Simulation summary

Compound	Symmetry	System	Functional	Remark	Result
Al₂₁.₆Si₁₃.₆Ca₂.₆O₆₂.₂ glass	-	-	r2SCAN+rVV10	a learned potential made the glass	ion-clamped dielectric constant 2.54; static permittivity ε_s 6.69
BaLaCuTeS₂	Cmcm, no. 63	-	HSE06	-	calculated E_g 1.66 eV
Y₄C₇	P2₁/c, no. 14	-	r²SCAN	-	formation energy per atom -0.45 eV/atom
CsPO₂N₂H₄	P4₃2₁2, no. 96	-	HSE06	-	calculated direct band gap 6.36 eV; calculated E_g^SOC 6.36 eV
Cd₂InSbTe₂	Imm2, no. 44	-	r2SCAN+rVV10	-	magnetic moment per atom 0.00 μB per atom
TiCu₃Al₈	C222, no. 21	under 6 GPa pressure	r²SCAN	-	average volume per atom 14.7 Å³/atom
CaAg₂SiSe₄	I222, no. 23	-	r2SCAN+rVV10 and r2SCAN	-	frequency of the strongest Raman-active phonon 222 1/cm; percentage share of the strongest Raman line in the spectrum's area 50; Raman efficiency dS/dΩ of the most intense line 2900 ×10⁻⁹ per cm per sr; Raman efficiency (total) 5900 ×10⁻⁹ per cm per sr; average electronic contribution to the dielectric constant 7.08
Ru₂PdPt₈	C2/m, no. 12	-	r²SCAN	-	stiffness coefficient c44 116 GPa; stiffness coefficient c55 77.0 GPa; stiffness coefficient c66 115 GPa; stiffness coefficient c15 -13.4 GPa; stiffness coefficient c25 -0.2 GPa; stiffness coefficient c35 8.0 GPa
Sr₂IrZn	Amm2, no. 38	-	r²SCAN	-	free-carrier plasma energy without interband screening 3.40 eV; minimum unscreened plasma energy over polarizations 2.42 eV; lowest plasmon energy ħω_pl 6.59 eV; −Re(ε)/Im(ε) at a wavelength of 633 nm 0.14; solar absorptance α_s (opaque) 50 %; fraction of daylight transmitted by a 10-nm-thick film 36 %
Co₃NiPdPtCu₄	P4/mmm, no. 123	double counting: fixed, bands: pbesol, kelvin: 600	PBEsol+DMFT at 600 K with a fixed double counting, paramagnetic	-	band gap of the paramagnetic state from DMFT 0.0 eV; ratio of the DMFT effective mass to the band mass 2.30; DMFT Sommerfeld coefficient per mole of formula units 73.5 mJ/(mol K²); largest long-lived local moment along one axis in paramagnetic DMFT 1.03 Bohr magnetons; highest DMFT-calculated instantaneous local moment along the quantization axis 1.70 Bohr magnetons
YSnF₇	P2₁/c, no. 14	Sn self-interstitial, at the chemical potential limit most favorable to the defect	r2SCAN with HSE06 band edges	further charges may be stable	defect formation energy at the valence band maximum (q = +3) -9.12 eV; defect formation energy at the valence band maximum (q = +2) -7.85 eV; defect formation energy at the valence band maximum (q = +1) -2.65 eV; defect formation energy at the valence band maximum (q = 0) 2.06 eV
K₂Zn₂Te₂S	C2/m, no. 12	-	HSE06	-	calculated direct band gap 2.67 eV; calculated E_g^SOC 2.29 eV; calculated lowest direct bandgap including spin-orbit interaction 2.57 eV